Computed values

When Cl6PaTl2 [P21/c] is calculated with r²SCAN+rVV10, the mean net atomic charge of Tl from Bader analysis is 0.78 e, the mean net atomic charge of Pa from Bader analysis is 2.47 e and the mean net atomic charge of Cl from Bader analysis is -0.67 e.

When Ir3Mn [Pm-3m] is calculated with r2SCAN, the average linear thermal expansion coefficient at 300 K is 8.4 ppm/°C, the mean αL (300–1000 K) is 8.8 ppm/°C, the fully quasi-harmonic thermal expansion coefficient at 300 K is 8.9 ppm/°C, the thermal expansivity due to electrons is 0.1 ppm/°C, the average Gruneisen parameter at 300 K is 2.43 and the thermal pressure coefficient at 300 K is 7.1 MPa/K.

When Rh6TaW [P4/mmm] is calculated with r2SCAN, the ħω_p (intraband, unscreened) is 5.35 eV, the ħω of the lowest plasmon is 9.96 eV, the solar absorptance of an opaque sample is 36 %, the daylight transmittance of a 10 nm film is 8 %, the width of the hyperbolic frequency range is 0.00 eV and the average interband ε₂ between 800 and 2500 nm is 36.

We ran r2SCAN on In2MnO8Pu [Cmmm] and found that its average electron effective mass is 1.90 m0.

We ran r2SCAN on the (331) surface of TlS [Fm-3m] and found that its γ_surf is 0.17 J m-2.

When CuO6WZn2 [P1] is calculated with r²SCAN+U, the maximum integrated spin magnetization within an atomic sphere is 0.70 Bohr magnetons.

We ran the Bethe-Salpeter equation (on r²SCAN's bands) on monazite-type AsNdO4 and found that its lowest singlet exciton binding energy from the Bethe–Salpeter equation is 0.765 eV, its singlet–triplet energy gap ΔEST is 386.9 meV, its polarization-maximized oscillator strength of the lowest bright excitonic transition is 0.3 per nm³, its total oscillator strength per unit volume of the lowest-energy bright exciton is 0.10 per nm³, its splitting between the lowest singlet and the first non-dark singlet is 0.000 meV and its energy offset ΔE of the lowest optically bright exciton from the lowest singlet state is 0.000 meV.

When C32H30N4O10 [P-1] is calculated with r²SCAN+rVV10, the E_hull is 170 meV/atom, the E_coh per atom is 5.12 eV atom⁻¹ and the D_calc is 1.50 g/cm³.

When brownmillerite-type In2O5Sr2 (under uniaxial strain of +1.6% in the [100] direction) is calculated with HSE06, the calculated E_gap is 2.26 eV.

We ran r2SCAN on Ga2PdYb [Cmcm] and found that its per-axis rms displacement of Yb atoms from equilibrium at 298 K is 0.096 Å, its per-axis rms displacement of Pd atoms from equilibrium at 298 K is 0.094 Å and its per-axis rms displacement of Ga atoms from equilibrium at 298 K is 0.098 Å.

We ran r²SCAN+U on Fe3O24P6V2W [R3] and found that its site-projected magnetic moment of W is -0.43 Bohr magnetons.

We ran PBEsol+D3(BJ) on AgMgO4Sb [I-4] and found that its calculated E_gap is 0.83 eV.

When LiMn3Te4 [Pm-3m] is calculated with r2SCAN, the net magnetization is 1.75 μB/atom.

We ran r2SCAN on CuNiRh6 [C2/m] and found that its C11 is 418 GPa, its C12 is 195 GPa, its C13 is 148 GPa, its C22 is 366 GPa, its C23 is 201 GPa and its C33 is 411 GPa.

We ran r2SCAN on CrCu2Pt8 [C2/m] and found that its density of states at the Fermi level is 0.87 per eV per atom.

When KCrF3 [C2/m] is calculated with r²SCAN+U and HSE06, the electronic part of the relative permittivity (εel) is 2.27, the ε_ion is 4.69, the refractive index (RI) is 1.51, the birefringence δ is 0.044, the optical reflectivity at photon energies below Eg is 0.041 and the high-frequency polarizability α∞ is 5.16 Å³ per formula unit.

We ran r²SCAN+rVV10 on CoPaSe3Tl [Cmcm] and found that its number of electrons in occupied 6s states per Tl atom is 1.9, its mean energy of the filled thallium 6s states measured from the Fermi level is -5.53 eV, its number of electrons in occupied 6p states per Tl atom is 0.9, its number of electrons in occupied 3d states per Co atom is 7.7, its mean energy of the filled cobalt 3d states measured from the Fermi level is -2.47 eV and its number of electrons in occupied 6d states per Pa atom is 2.9.

When B4Li2O7 [I41cd] is calculated with HSE06+D3 (remark: of the electrons alone, at long wavelengths), the refractive index (RI) is 1.58 and the birefringence δ is 0.0559. Experimentally, it has a refractive index of 1.613 (single crystal, at 546.07 nm, in the basal plane, 298 K) and a size of the birefringence of 0.055 (at 1014 nm).

We ran r2SCAN on Al11LaO19Zn [P63mc] (T = 600 K) and found that its median mean free path of heat carriers is 9.5 nm, its median velocity of the phonons responsible for heat conduction is 4.0 km s⁻¹ and its median lifetime of heat-carrying phonons is 2.1 ps.

We ran HSE06 on LaO4Pd2 [I41/a] and found that its calculated single-spin-channel band gap is 3.00 eV.

We ran r2SCAN on Al3FeSi2 [Pbcn] and found that its D_calc is 3.76 g/cm³, its ΔE vs. competing phases is 16 meV/atom, its E_coh per atom is 4.28 eV atom⁻¹ and its density of states at the Fermi level is 0.29 per eV per atom.

We ran HSE06 on InPd5 [R32] and found that its C33 is 254.4 GPa, its C44 is 35.71 GPa, its ν (Hill average) is 0.377, its longitudinal wave speed cL in a polycrystal is 4.347 km s⁻¹, its transverse sound velocity vt of the polycrystalline aggregate is 1.934 km s⁻¹ and its elastic Debye temperature θD is 259.7 K.

When Sn5(BF4)F9 [P21/c] is calculated with r²SCAN+rVV10, the E_hull is 0.0 meV/atom, the E_coh per atom is 4.45 eV atom⁻¹, the D_calc is 4.63 g/cm³ and the formation energy per atom including spin-orbit coupling is -2.589 eV atom⁻¹.

We ran HSE06+D3(BJ) on TiSnTaSe6 [P3m1] (+2% biaxial strain in the (10-10) plane, other dimensions held) and found that its calculated E_gap is 0.00 eV.

When BeS4SnTl2 [I-4] is calculated with r²SCAN+rVV10 shifted to the HSE06 gap, the index of refraction at 589 nm for light polarized perpendicular to the c-axis is 2.96 and the refractive index for 589 nm light polarised parallel to the c-axis is 2.66.

We ran r2SCAN on Hf2MnZn [P4/mmm] and found that its Drude plasma frequency is 3.75 eV, its rms electron group velocity at EF is 3.61 ×10⁵ m/s, its ρλ is 13.7 ×10⁻¹⁶ Ω m², its minimum unscreened plasma frequency is 3.31 eV, its max. plasma freq. is 4.50 eV and its ρ × λ (best axis) is 10.4 ×10⁻¹⁶ Ω m².

We ran r2SCAN on AgCaGa3 [I4mm] (constrained to the BaAgGa3 lattice) and found that its DOS near EF (about ±0.2 eV) is 0.361 states/eV per atom.

When an electron trapped by its own lattice distortion in BiCuPdSe3 [P212121] is calculated with r2SCAN (remark: no self-trapped carrier was found), the polaron self-trapping energy is 0.00 eV.

We ran r²SCAN shifted to the HSE06 gap with spin–orbit coupling on Cl6Cs5Tl [C2/m] and found that its direct absorption edge (α = 1 μm⁻¹) is 5.17 eV, its calculated absorption onset energy minus bandgap is 0.00 eV, its direct absorption edge (α = 10 μm⁻¹) is 5.17 eV, its absorption coefficient at 589 nm from direct transitions is 0.00 per μm and its maximum theoretical PV efficiency for a 0.5-micrometer-thick absorber (direct absorption only) is 0.0 %.

We ran r2SCAN on MoTa7 [Pmmm] and found that its Ta–Mo nearest-neighbor distance is 2.76 Å and its distance between nearest tantalum atoms is 2.81 Å.

When SSe7Sn3Ti [P3m1] is calculated with HSE06+D3(BJ), the calculated E_gap is 0.69 eV.

When Sc2Ni12Si7 [P-3] is calculated with r2SCAN, the number of electrons in occupied 3d states per Sc atom is 2.0, the mean energy of the filled scandium 3d states measured from the Fermi level is -2.56 eV, the number of electrons in occupied 3d states per Ni atom is 8.9, the mean energy of the filled nickel 3d states measured from the Fermi level is -2.53 eV, the number of electrons in occupied 3p states per Si atom is 3.1 and the mean energy of the filled silicon 3p states measured from the Fermi level is -4.38 eV.